{"formula": "Na3PO4", "sg": "I-42m", "xc": "r²SCAN", "hydrostatic piezoelectric coefficient dh [pC/N]": 0.0, "largest shear piezoelectric strain constant [pC/N]": 25.0, "max. thickness-shear k² [%]": 17.8}
{"formula": "In2SeS2", "sg": "I41md", "xc": "r²SCAN+rVV10", "hydrostatic piezoelectric coefficient dh [pC/N]": 2.5, "algebraically smallest principal piezoelectric strain constant under a polar-axis field [pC/N]": -4.7, "largest shear piezoelectric strain constant [pC/N]": 11.5, "max. thickness-shear k² [%]": 3.4}